Simulation summary

CdIn2GeN4 (I-4)
functional: r2SCAN+rVV10
unit cell volume (Z = 2): 227.2 Å³

Rb3Cd2FeCl9 (C2/m)
functional: r2SCAN+U+rVV10
conventional cell volume: 795.9 Å³
number of atoms in the cell: 30

LaZnGa3 (I-4m2)
functional: r2SCAN
volume of the unit cell: 198.1 Å³
number of formula units Z: 2

V2InC (P63/mmc)
functional: optB88-vdW
unit cell volume: 107.2 Å³
number of atoms in the cell: 8
volume per atom: 13.40 Å³

MoSeTe (P-3m1)
functional: PET-MAD-S 1.6+D3(BJ) (machine-learned potential)
conventional cell volume (Z = 2): 138.3 Å³

PtAs2O6 (P-31m)
functional: PBEsol
conventional cell volume: 95.79 Å³
number of formula units Z: 1

Ba2Sn3O8 (C2/m)
functional: vdW-DF3-opt1
unit cell volume: 422.8 Å³
number of formula units Z: 2

ScAl13As14 (R3)
functional: r2SCAN+rVV10
volume of the unit cell (hexagonal axes): 1940 Å³
number of atoms in the cell: 84

NpNi2Ge2 (P4/mmm)
functional: r2SCAN
cell volume V: 161.4 Å³
number of formula units Z: 2

Ba4Al2Ge2AsP (Pm)
functional: LAK
unit cell volume (10 atoms): 345.5 Å³
volume per atom: 34.55 Å³

TiAg2Sb (P4/mmm)
functional: r2SCAN+SOC
volume of the conventional unit cell: 74.33 Å³
number of atoms in the cell: 4

Ru2PtCoAl2 (P4mm)
functional: SevenNet-0 (machine-learned potential)
unit cell volume (Z = 1): 80.87 Å³

SbP9 (P2_1/m)
functional: r2SCAN+rVV10
unit cell volume (Z = 2): 460.4 Å³

TiNb9 (P4/mmm)
functional: r2SCAN
unit cell volume (10 atoms): 179.0 Å³

Li4Ag3 (I4/mmm)
functional: PBEsol
unit cell volume (Z = 2): 214.2 Å³

β-NiAl
functional: PET-OMat-S (machine-learned potential)
volume of the unit cell: 24.03 Å³
number of atoms in the cell: 2

PbHgSTe (P4/mmm)
functional: r2SCAN+SOC
unit-cell volume (4 atoms): 111.2 Å³

CaYCuS3 (P21/m)
functional: r2SCAN
volume of the unit cell: 255.6 Å³
number of atoms in the cell: 12

Kr (Fm-3m)
functional: PBEsol+D3(BJ)-ATM+SOC
unit cell volume (4 atoms): 184.2 Å³

Tl3SeO3F3 (R3m)
functional: r2SCAN
unit cell volume (hexagonal axes, Z = 3): 524.9 Å³

MgAgInTe3 (Cm)
functional: r2SCAN
conventional cell volume: 408.0 Å³
number of formula units Z: 2
volume per atom: 34.00 Å³

CoTeO3 (Pnma)
functional: PET-OMat-S (machine-learned potential)
remark: not the ground state
unit-cell volume (20 atoms): 247.2 Å³
volume per atom: 12.36 Å³

BaSrMnSe3 (Pnma)
functional: r2SCAN+rVV10
cell volume: 681.1 Å³
number of formula units Z: 4

Ag2BiF8 (C2/m)
functional: r2SCAN+D3(BJ)
unit cell volume: 329.1 Å³
number of formula units Z: 2